[optB88-vdW] 3R-TaS₂ (R3m): cell volume (hexagonal axes) = 178.4 Å³, number of formula units Z = 3
[MACE-MPA-0 (machine-learned potential)] orthorhombic Pd₅SrGe₂ (Immm): unit cell volume = 294.5 Å³, number of formula units Z = 2, volume per atom = 18.41 Å³
[SevenNet-l3i5 (machine-learned potential)] trigonal Hg₄S₃Se (P3m1): volume of the unit cell = 224.3 Å³, number of formula units Z = 1
[DFT-PBEsol] tetragonal AuCoZr₄ (I422): volume of the conventional unit cell (Z = 2) = 229.5 Å³
[DFT-r2SCAN] orthorhombic Nb₂Zr (Fmmm): volume of the conventional unit cell (Z = 4) = 236.8 Å³
[r2SCAN+rVV10] tetragonal SnHgAs₂ (P4̄m2): volume of the conventional unit cell (Z = 1) = 112.3 Å³
[DFT-HSE06] Ni2AgCuIn2 (P3m1): unit cell volume (Z = 1) = 91.49 Å³, volume per atom = 15.25 Å³
[r2SCAN+rVV10] Sc2OS (P63/mmc): volume of the unit cell = 112.3 Å³, number of formula units Z = 2
[vdW-DF-C09] EuGe2-type BaSi₂: unit cell volume (3 atoms) = 75.29 Å³
[DFT-r2SCAN] LuYSi2O7 (C2/c): conventional cell volume (44 atoms) = 564.3 Å³
[DFT-r2SCAN] rhombohedral NiPb₈Si₆O₂₁ (R3̄c): volume of the unit cell (hexagonal axes) = 3158 Å³, number of formula units Z = 6
[DFT-r2SCAN] trigonal HgTi₂C (P3̄m1): unit-cell volume = 120.1 Å³, number of formula units Z = 2
[PET-OMat-S (machine-learned potential)] tetragonal CuAg₃Co₃Ir (P4̄m2): cell volume (Z = 1) = 112.3 Å³
[vdW-DF-C09] cubic RuCrNb₂ (Fm3̄m): volume of the conventional unit cell = 240.1 Å³, number of atoms in the cell = 16, volume per atom = 15.00 Å³
[PET-MAD-S 1.6 (machine-learned potential)] tetragonal NiRh₂YB (P4/mmm): cell volume = 70.14 Å³, number of atoms in the cell = 5
[DFT-r2SCAN] Fe2(P2O7)Cl2 (C2): conventional cell volume (26 atoms) = 459.2 Å³